Simulation summary

Task: estimate the r2SCAN+DMFT at 600 K with a fixed double counting result for β-MnB.
Answer: minimum of the magnetic-ion character at the VBM and at the CBM (DMFT, 0 if gapless or if the gap is set by a wide band) 0.00 %

Q: What does PBEsol+DMFT at 600 K with a fixed double counting give for MnSn in P6/mmm (double counting: fixed, bands: pbesol, kelvin: 600)?
A: The minimum of the magnetic-ion character at the VBM and at the CBM (DMFT, 0 if gapless or if the gap is set by a wide band) is 0.00 %.

Q: What does PBEsol+DMFT at 600 K give for Ba2BiIrO6 in R-3?
A: The minimum of the magnetic-ion character at the VBM and at the CBM (DMFT, 0 if gapless or if the gap is set by a wide band) is 0.00 %.

Q: What does r2SCAN+DMFT at 600 K with a fixed double counting give for Fe5Sn7 in I4mm?
A: The minimum of the magnetic-ion character at the VBM and at the CBM (DMFT, 0 if gapless or if the gap is set by a wide band) is 0.00 %.